Formula  Symmetry  Method  Remark  Hole mass (harmonic mean over directions) [m_e]
CuPN<sub>2</sub>  I-42d, no. 122  LDA  -  1.682
LuAgS<sub>2</sub>  C2, no. 5  mBJ  -  0.754
Bi<sub>2</sub>Sb<sub>2</sub>S<sub>3</sub>Se<sub>3</sub>  R3m, no. 160  r²SCAN+D3(BJ)  doubtful  0.985
CuMgAlSe3  Cm  SG4  doubtful  0.803